DFT results

1. rhombohedral YRh₄CuSn₂ (No. 166): r2SCAN meta-GGA volume of the conventional unit cell (hexagonal axes) 393.1 Å³, number of formula units Z 3